r2SCAN+rVV10 gives tetragonal Sb1 Sn2 Sr1 (No. 123) a 11 component of the elastic stiffness tensor in Voigt notation of 75.0 GPa, a 12 component of the elastic stiffness tensor in Voigt notation of 42.8 GPa, a 13 component of the elastic stiffness tensor in Voigt notation of 34.3 GPa, a 33 component of the elastic stiffness tensor in Voigt notation of 61.1 GPa, a 44 component of the elastic stiffness tensor in Voigt notation of 18.6 GPa and a 66 component of the elastic stiffness tensor in Voigt notation of 39.9 GPa.
r2SCAN gives YMgNi (C2/m) a 11 component of the elastic stiffness tensor in Voigt notation of 85.9 GPa, a 12 component of the elastic stiffness tensor in Voigt notation of 56.6 GPa, a 13 component of the elastic stiffness tensor in Voigt notation of 44.8 GPa, a 22 component of the elastic stiffness tensor in Voigt notation of 85.8 GPa, a 23 component of the elastic stiffness tensor in Voigt notation of 63.6 GPa and a 33 component of the elastic stiffness tensor in Voigt notation of 81.2 GPa.
r2SCAN predicts that La4IrPt (C2/m) has a 46 component of the elastic stiffness tensor in Voigt notation of -3.1 GPa.
r2SCAN+U predicts that Zn2MnTaO6 (P1) has a 11 component of the elastic stiffness tensor in Voigt notation of 337 GPa, a 12 component of the elastic stiffness tensor in Voigt notation of 158 GPa, a 13 component of the elastic stiffness tensor in Voigt notation of 137 GPa, a 22 component of the elastic stiffness tensor in Voigt notation of 270 GPa, a 23 component of the elastic stiffness tensor in Voigt notation of 111 GPa and a 33 component of the elastic stiffness tensor in Voigt notation of 265 GPa.